| Compound | Space group | Case | Theory | Remark | Result |
|---|---|---|---|---|---|
| B₄CaF₂O₆ | P1̄, No. 2 | p-type conduction | r²SCAN+SOC | The holes are so heavy that they may hop rather than move in bands, which the calculation assumes | Seebeck coefficient at 900 K (doping 1e+18 per cm³) 826 μV/K; Seebeck coefficient at 900 K (doping 1e+19 per cm³) 627 μV/K; Seebeck coefficient at 900 K (doping 1e+20 per cm³) 428 μV/K; Seebeck coefficient at 900 K (doping 1e+21 per cm³) 225 μV/K |
| Sr3TeSe2 | Immm | holes | r²SCAN+SOC | - | Seebeck coefficient at 900 K (doping 1e+18 per cm³) 628 μV/K; Seebeck coefficient at 900 K (doping 1e+19 per cm³) 431 μV/K; Seebeck coefficient at 900 K (doping 1e+20 per cm³) 246 μV/K; Seebeck coefficient at 900 K (doping 1e+21 per cm³) 104 μV/K |
| SSe | P1, No. 1 | conduction electrons | HSE06+SOC | - | Seebeck coefficient at 900 K (doping 1e+18 per cm³) -734 μV/K; Seebeck coefficient at 900 K (doping 1e+19 per cm³) -537 μV/K; Seebeck coefficient at 900 K (doping 1e+20 per cm³) -342 μV/K; Seebeck coefficient at 900 K (doping 1e+21 per cm³) -170 μV/K |
| silver indium telluride (AgInTe₂) | P4̄m2, No. 115 | p-type conduction | HSE06+SOC | - | Seebeck coefficient at 900 K (doping 1e+18 per cm³) -3 μV/K; Seebeck coefficient at 900 K (doping 1e+19 per cm³) 376 μV/K; Seebeck coefficient at 900 K (doping 1e+20 per cm³) 220 μV/K; Seebeck coefficient at 900 K (doping 1e+21 per cm³) 95 μV/K |
| Mg2Cd2Te3Se | C2 | electrons | r²SCAN+SOC | - | Seebeck coefficient at 900 K (doping 1e+18 per cm³) -414 μV/K; Seebeck coefficient at 900 K (doping 1e+19 per cm³) -224 μV/K; Seebeck coefficient at 900 K (doping 1e+20 per cm³) -83 μV/K |
| As₂Sn₂Te₅ | P3̄m1, No. 164 | p-type conduction | HSE06+SOC | - | Seebeck coefficient at 900 K (doping 1e+18 per cm³) 31 μV/K; Seebeck coefficient at 900 K (doping 1e+19 per cm³) 57 μV/K; Seebeck coefficient at 900 K (doping 1e+20 per cm³) 166 μV/K; Seebeck coefficient at 900 K (doping 1e+21 per cm³) 88 μV/K |
| K3AuSe2 | R-3c | electrons | HSE06+SOC | - | Seebeck coefficient at 900 K (doping 1e+18 per cm³) -552 μV/K; Seebeck coefficient at 900 K (doping 1e+19 per cm³) -355 μV/K; Seebeck coefficient at 900 K (doping 1e+20 per cm³) -170 μV/K |
| PrCuPb intermetallic | P6₃/mmc, No. 194 | conduction electrons | HSE06 | - | Seebeck coefficient at 900 K (doping 1e+18 per cm³) -18 μV/K; Seebeck coefficient at 900 K (doping 1e+19 per cm³) -18 μV/K; Seebeck coefficient at 900 K (doping 1e+20 per cm³) -18 μV/K; Seebeck coefficient at 900 K (doping 1e+21 per cm³) -21 μV/K |
| ordered Cd₀.₅Zn₀.₅S | P4̄m2, No. 115 | conduction electrons | HSE06+SOC | - | Seebeck coefficient at 900 K (doping 1e+18 per cm³) -425 μV/K; Seebeck coefficient at 900 K (doping 1e+19 per cm³) -233 μV/K; Seebeck coefficient at 900 K (doping 1e+20 per cm³) -84 μV/K |
| MgZnSe2 | Pmn21 | electrons | r²SCAN+SOC | - | Seebeck coefficient at 900 K (doping 1e+18 per cm³) -420 μV/K; Seebeck coefficient at 900 K (doping 1e+19 per cm³) -229 μV/K; Seebeck coefficient at 900 K (doping 1e+20 per cm³) -83 μV/K |
| Cr2ZrO8 | P-3m1 | electrons | r²SCAN+SOC | - | Seebeck coefficient at 900 K (doping 1e+18 per cm³) -765 μV/K; Seebeck coefficient at 900 K (doping 1e+19 per cm³) -567 μV/K; Seebeck coefficient at 900 K (doping 1e+20 per cm³) -370 μV/K; Seebeck coefficient at 900 K (doping 1e+21 per cm³) -180 μV/K |
| cesium manganese oxide (CsMnO₄) | Pnma, No. 62 | conduction electrons | r²SCAN+SOC | The electrons are so heavy that they may hop rather than move in bands, which the calculation assumes | Seebeck coefficient at 900 K (doping 1e+18 per cm³) -858 μV/K; Seebeck coefficient at 900 K (doping 1e+19 per cm³) -660 μV/K; Seebeck coefficient at 900 K (doping 1e+20 per cm³) -462 μV/K; Seebeck coefficient at 900 K (doping 1e+21 per cm³) -262 μV/K |
| ordered Hf₀.₂₅Zr₀.₇₅O₂ | P1, No. 1 | p-type conduction | r²SCAN+SOC | - | Seebeck coefficient at 900 K (doping 1e+18 per cm³) 828 μV/K; Seebeck coefficient at 900 K (doping 1e+19 per cm³) 629 μV/K; Seebeck coefficient at 900 K (doping 1e+20 per cm³) 432 μV/K; Seebeck coefficient at 900 K (doping 1e+21 per cm³) 244 μV/K |
| rock-salt HoN | - | conduction electrons | HSE06 | - | Seebeck coefficient at 900 K (doping 1e+18 per cm³) -504 μV/K; Seebeck coefficient at 900 K (doping 1e+19 per cm³) -374 μV/K; Seebeck coefficient at 900 K (doping 1e+20 per cm³) -188 μV/K |
| titanium palladium antimonide (Ti₃Pd₄Sb₄) | I4̄2m, No. 121 | p-type conduction | r²SCAN+SOC | The undoped crystal's own electrons and holes change the coefficient by 10 μV/K or more up to 10¹⁸ per cm³ at 600 K and up to 10¹⁹ at 900 K, and the second set's often at heavier doping and lower temperature too. Those values hang on the gap, and on giving electrons and holes the same relaxation time | Seebeck coefficient at 900 K (doping 1e+18 per cm³) 124 μV/K; Seebeck coefficient at 900 K (doping 1e+19 per cm³) 324 μV/K; Seebeck coefficient at 900 K (doping 1e+20 per cm³) 380 μV/K; Seebeck coefficient at 900 K (doping 1e+21 per cm³) 196 μV/K |
| α-quartz BeF₂ | P3₁21, No. 152 | p-type conduction | r²SCAN+SOC | The holes are so heavy that they may hop rather than move in bands, which the calculation assumes | Seebeck coefficient at 900 K (doping 1e+18 per cm³) 931 μV/K; Seebeck coefficient at 900 K (doping 1e+19 per cm³) 733 μV/K; Seebeck coefficient at 900 K (doping 1e+20 per cm³) 535 μV/K; Seebeck coefficient at 900 K (doping 1e+21 per cm³) 336 μV/K |